DFT results

compound  symmetry  case  method  result
Ba2Bi2O5  P21/c  Ba vacancy, in the growth that favours it most  r2SCAN with HSE06 band edges  formation energy at the VBM for charge state -2 3.90 eV
As2O2Cl6  P21/c  -  r2SCAN+rVV10  energy above the hull (EAH) 0.0 meV atom⁻¹; cohesive energy E_c 2.81 eV/atom; density ρ 2.85 g/cm³
Ba3AuIn2  C2/c  -  r²SCAN  number of electrons in occupied 5p states per In atom 3.0; DOS-weighted average of E − E_F over occupied In 5p states -1.37 eV
GaTaIr2  P4/mmm  -  r²SCAN  V/N 14.8 Å^3/atom